DFT results

orthorhombic Pt5V (space group Cmmm, orthorhombic) by PET-OMat-S (machine-learned potential) → softest optical mode frequency at q = 0 (negative if unstable) 88.30 cm^-1
monoclinic AgSe (space group C2/c, monoclinic) by DFT (r2SCAN) → bare Drude plasma energy 4.74 eV, minimum unscreened plasma energy over polarizations 2.50 eV, first (lowest) plasmon energy 3.38 eV, spectral width of the transmission window above the plasmon 0.00 eV, plasmonic quality factor −ε_1/ε_2 at 633 nm 0.33, solar-weighted absorptance of an optically thick sample 45 %
orthorhombic In2Ag2Sr (space group Pnma, orthorhombic) by DFT (r2SCAN) → Fermi-level DOS projected onto Sr 4d orbitals (per eV per Sr atom) 0.56, Fermi-level DOS projected onto Ag 4d orbitals (per eV per Ag atom) 0.063, Fermi-level DOS projected onto In 5s orbitals (per eV per In atom) 0.054, Fermi-level DOS projected onto In 5p orbitals (per eV per In atom) 0.71
rhombohedral Au3Rb2CsP2 (space group R-3m, rhombohedral) by r²SCAN+rVV10 → energy above hull (E_hull) 0.0 meV/atom, cohesive energy per atom 3.20 eV per atom, mass density 6.88 g/cm^3, formation energy per atom including spin-orbit coupling -0.575 eV per atom
monoclinic Fe2NiBr8 (space group C2/m, monoclinic) by r²SCAN+U+rVV10 → effective electron mass in the b direction 10 m_0, electron effective mass along the c axis 15 m_0
ReI3 (space group P21/m), Se on I's site, site 2e at 0.46 0.25 0.56, in equilibrium with the phases into which the crystal would decompose by r²SCAN+rVV10 with HSE06 band edges → defect formation energy ΔH_D,q (q = 0, E_F = E_V) 1.78 eV, defect formation energy ΔH_D,q (q = -1, E_F = E_V) 2.73 eV
C17H38N4O3 (space group P1) by r²SCAN+rVV10 → energy above hull (E_hull) 134 meV/atom, cohesive energy per atom 4.21 eV per atom, mass density 1.19 g/cm^3
hexagonal ordered Mg2PdGa0.5Al0.5 (space group P-6m2, hexagonal), substitutional In on the Pd site (next to 3 Al and 8 Mg), 1 of 8 replaced by DFT (r2SCAN) (remark: doubtful) → near-Fermi-level density of states (DOS, window half-width ≈ 0.4 eV) 0.228 states/eV per atom
trigonal Al3CuAu2Hf3 (space group P31m, trigonal), neutral vacancy on the Al sublattice, periodic cell with 27 atoms by r²SCAN-L → near-Fermi-level density of states (DOS, window half-width ≈ 0.4 eV) 0.460 states/eV per atom
Ca4Ag3Ga (space group P4/mmm) by DFT (r2SCAN) → ρλ along the worst axis 20.0 ×10⁻¹⁶ Ω m²
orthorhombic SiSe2 (space group Ibam, orthorhombic), uniaxial strain ∥ [100]: -1.5% by SCAN0 → theoretical band gap E_g 3.79 eV [experimental value: unstrained SiSe2 (phase not stated): band gap 2.4 eV]
rhombohedral PtNa2I6 (space group R-3, rhombohedral), uniaxial ε_[11-20] = +3%, ε_⊥ = 0 by rVV10 → softest optical mode frequency at q = 0 (negative if unstable) 34.93 cm^-1
K4Pd2H6BrCl (space group Imm2) by DFT (PBEsol) → E_form -0.62 eV per atom
SrFe2Ni3 (space group P6/mmm) by DFT (r2SCAN) → average volume per atom 15.0 A^3/atom
monoclinic PbAg2K2F6 (space group C2/m, monoclinic) by r²SCAN+SOC → magnitude of the valence-band spin splitting 0.00 meV, valence-band linear Rashba/Dresselhaus spin-splitting coefficient 0.00 eV Å, spin-orbit-induced spin splitting in the conduction band 0.00 meV, linear spin-splitting coefficient of the conduction band 0.00 eV Å
2H-WS2, sulfur–tungsten divacancy by hybrid DFT (HSE06) (remark: a lower state of v_S–v_W(-1) may be missing) → association energy (positive = bound) for Fermi level in the middle of the gap 2.06 eV
V3Cr2Pd (space group P4/mmm) by DFT (r2SCAN) → theoretical band gap E_g 0.00 eV
cubic PdBaO3 (space group Pm-3m, cubic) by DFT (PBEsol) → average volume per atom 13.1 A^3/atom
orthorhombic Ag3AsS4 (space group Pmn2_1, orthorhombic) by r²SCAN+SOC (remark: The undoped crystal's own electrons and holes change the coefficient by 10 μV/K or more up to 10¹⁹ per cm³ at 900 K, and the second set's often at heavier doping and lower temperature too. Those values hang on the gap, and on giving electrons and holes the same relaxation time. r2SCAN usually makes a gap too narrow. HSE06 gives these bands a gap of 1.56 eV) → S_undoped(600 K) -504 μV/K, S_undoped(900 K) -346 μV/K
alpha-cristobalite GeO2, uniaxial strain ∥ [100]: +1.5% by PET-OMAD-S (machine-learned potential) → strain energy per atom 0.390 meV/atom, axial stress under uniaxial loading (tensile positive) 0.585 GPa
monoclinic NiB3 (space group P2_1, monoclinic) by DFT (r2SCAN) → mass density 4.91 g/cm^3, energy above the lowest-energy combination of other phases 83 meV/atom, cohesive energy per atom 5.85 eV per atom, DOS at the Fermi level 0.28 per eV per atom
tetragonal Al8Cr4Lu (space group I4/mmm, tetragonal) by DFT (r2SCAN) → average QTAIM atomic volume of Lu 15.8 Å3, average QTAIM atomic volume of Cr 16.8 Å3, average QTAIM atomic volume of Al 15.6 Å3
monoclinic CeKSiS4 (space group P2_1, monoclinic) by r²SCAN+rVV10 → energy above hull (E_hull) 0.0 meV/atom, cohesive energy per atom 4.86 eV per atom, mass density 3.16 g/cm^3 [experimental value: density 3.176 g/cm³ (monoclinic, single crystal, from X-ray cell)]
orthorhombic SrK2TeI2 (space group Ibam, orthorhombic) by r²SCAN+rVV10 → conduction-band density of states effective mass 0.96 m_0, hole density-of-states effective mass 3.38 m_0, minimum CB to CB+1 separation ΔE_min around the CBM 0.02 eV, electron effective mass in the lightest direction 0.36 m_0, electron effective mass in the heaviest direction 1.42 m_0, splitting between the spin-up and spin-down conduction band minima 0.00 eV
orthorhombic MgSrF4 (space group Cmc2_1, orthorhombic) by DFT (r2SCAN) → compression modulus 74 GPa
cubic IrAgCs2F6 (space group Fm-3m, cubic) by DFT (r2SCAN) → zz component of the Cs electric-field-gradient tensor in its principal axis system 0.00 ×10²¹ V/m², zz component of the Ag electric-field-gradient tensor in its principal axis system 0.00 ×10²¹ V/m², zz component of the Ir electric-field-gradient tensor in its principal axis system 0.00 ×10²¹ V/m², zz component of the F electric-field-gradient tensor in its principal axis system 16.8 ×10²¹ V/m², fluorine electric field gradient (EFG) asymmetry parameter 0.00
SnPt2Y, film, in (10-10) orientation,, ~12 Å thick, outermost Pt replaced by Au by DFT (PBEsol) → theoretical band gap E_g 0.00 eV
triclinic PuCuAgS3 (space group P-1, triclinic) by hybrid DFT (HSE06) → theoretical energy gap for one spin direction 2.93 eV
tetragonal SnZr2O6 (space group P4_2/mnm, tetragonal) by r²SCAN+rVV10 → theoretical band gap E_g 3.27 eV
(0001)-oriented rhombohedral ordered Ga0.5Al1.5O3 surface (space group R-3, rhombohedral) by DFT (r2SCAN) → NH3 adsorption energy (ΔE_ads) at a cationic metal or metalloid center -1.68 eV
CaInSnBi (space group Pmmm) by r²SCAN+rVV10 → absolute value of eQV_zz/h at the bismuth nucleus 561 MHz, highest ν_NQR(Bi) 92.7 MHz
amorphous Sn0.68In0.21Zn0.11O1.785 by r²SCAN+rVV10 (remark: a learned potential made the glass) → ρ 6.638 g/cm^3, E 122.494 GPa, average cation coordination 5.667, average bond length 2.082 Å, formation energy -1.744 eV per atom